Simulation summary

When ullmannite-type IrSbSe (P213) (temperature: 300) is calculated with r²SCAN, the lattice contribution to the thermal conductivity at 300 K, maximized over direction (Boltzmann equation, r2SCAN functional) is 16.25 W/m-K, the κ_lat along the lowest-conductivity axis (T = 300 K, BTE, r²SCAN) is 16.25 W/m-K, the ratio of κL in the most conductive direction to that in the least conductive at 300 K (Boltzmann transport, r²SCAN) is 1.00, the average lattice thermal conductivity κL at 300 K without isotope scattering (Boltzmann transport equation, r2SCAN) is 16.61 W/m-K, the mean fractional phonon linewidth at T = 300 K from r²SCAN Boltzmann transport calculations is 0.2 % and the coherence fraction κC/(κP + κC) at 300 K from r2SCAN BTE calculations is 1 %.
We ran r²SCAN on half-Heusler TiNiGe (temperature: 300) and found that its lattice contribution to the thermal conductivity at 300 K, maximized over direction (Boltzmann equation, r2SCAN functional) is 26.03 W/m-K, its κ_lat along the lowest-conductivity axis (T = 300 K, BTE, r²SCAN) is 26.03 W/m-K, its ratio of κL in the most conductive direction to that in the least conductive at 300 K (Boltzmann transport, r²SCAN) is 1.00, its average lattice thermal conductivity κL at 300 K without isotope scattering (Boltzmann transport equation, r2SCAN) is 30.01 W/m-K, its mean fractional phonon linewidth at T = 300 K from r²SCAN Boltzmann transport calculations is 0.3 % and its coherence fraction κC/(κP + κC) at 300 K from r2SCAN BTE calculations is 0.0 %.
When barium hexafluoronickelate(IV) (BaNiF6) (R-3) (temperature: 300) is calculated with r²SCAN, the lattice contribution to the thermal conductivity at 300 K, maximized over direction (Boltzmann equation, r2SCAN functional) is 4.98 W/m-K, the lattice thermal conductivity along the least conductive direction at 300 K (r2SCAN) is 2.35 W/m-K, the κL,max/κL,min (r2SCAN, 300 K) is 2.1, the average lattice thermal conductivity κL at 300 K without isotope scattering (Boltzmann transport equation, r2SCAN) is 3.25 W/m-K, the mean phonon Γ/ω (r2SCAN, 300 K) is 2.0 % and the proportion of heat-carrying phonon scattering due to four-phonon interactions in an r2SCAN BTE calculation at 300 K is 23 %.
We ran r²SCAN on Th2N2Se (P-3m1) (temperature: 300) and found that its lattice contribution to the thermal conductivity at 300 K, maximized over direction (Boltzmann equation, r2SCAN functional) is 19.07 W/m-K, its average lattice thermal conductivity κL at 300 K without isotope scattering (Boltzmann transport equation, r2SCAN) is 15.69 W/m-K, its proportion of heat-carrying phonon scattering due to four-phonon interactions in an r2SCAN BTE calculation at 300 K is 6 % and its phonon mean-free-path at a normalised accumulated thermal conductivity of 0.5 at 300 K (Peierls–Boltzmann equation, r²SCAN) is 59.3 nm.
We ran r²SCAN on RbZnAlP2 (P3m1) (temperature: 300) and found that its lattice contribution to the thermal conductivity at 300 K, maximized over direction (Boltzmann equation, r2SCAN functional) is 7.06 W/m-K, its lattice thermal conductivity along the least conductive direction at 300 K (r2SCAN) is 2.12 W/m-K, its κL,max/κL,min (r2SCAN, 300 K) is 3.3, its average lattice thermal conductivity κL at 300 K without isotope scattering (Boltzmann transport equation, r2SCAN) is 5.49 W/m-K, its mean phonon Γ/ω (r2SCAN, 300 K) is 1.7 % and its proportion of heat-carrying phonon scattering due to four-phonon interactions in an r2SCAN BTE calculation at 300 K is 11 %.
We ran r²SCAN on Tl3TmU3O12 (R-3m) (temperature: 300) and found that its lattice contribution to the thermal conductivity at 300 K, maximized over direction (Boltzmann equation, r2SCAN functional) is 3.28 W/m-K, its average lattice thermal conductivity κL at 300 K without isotope scattering (Boltzmann transport equation, r2SCAN) is 3.15 W/m-K, its proportion of heat-carrying phonon scattering due to four-phonon interactions in an r2SCAN BTE calculation at 300 K is 12 % and its phonon mean-free-path at a normalised accumulated thermal conductivity of 0.5 at 300 K (Peierls–Boltzmann equation, r²SCAN) is 8.1 nm.
When silver tantalate (AgTaO3) (R-3c) (temperature: 300) is calculated with r²SCAN, the lattice contribution to the thermal conductivity at 300 K, maximized over direction (Boltzmann equation, r2SCAN functional) is 5.33 W/m-K, the κ_lat along the lowest-conductivity axis (T = 300 K, BTE, r²SCAN) is 5.06 W/m-K, the ratio of κL in the most conductive direction to that in the least conductive at 300 K (Boltzmann transport, r²SCAN) is 1.05, the average lattice thermal conductivity κL at 300 K without isotope scattering (Boltzmann transport equation, r2SCAN) is 5.15 W/m-K, the mean phonon Γ/ω (r2SCAN, 300 K) is 4.1 % and the coherence fraction κC/(κP + κC) at 300 K from r2SCAN BTE calculations is 14 %.
When GaAl2N3 (P3m1) (temperature: 300) is calculated with r²SCAN, the lattice contribution to the thermal conductivity at 300 K, maximized over direction (Boltzmann equation, r2SCAN functional) is 160.37 W/m-K, the lattice thermal conductivity along the least conductive direction at 300 K (r2SCAN) is 56.40 W/m-K, the κL,max/κL,min (r2SCAN, 300 K) is 2.8, the average lattice thermal conductivity κL at 300 K without isotope scattering (Boltzmann transport equation, r2SCAN) is 133.54 W/m-K, the mean fractional phonon linewidth at T = 300 K from r²SCAN Boltzmann transport calculations is 0.2 % and the phonon mean-free-path at a normalised accumulated thermal conductivity of 0.5 at 300 K (Peierls–Boltzmann equation, r²SCAN) is 149.1 nm.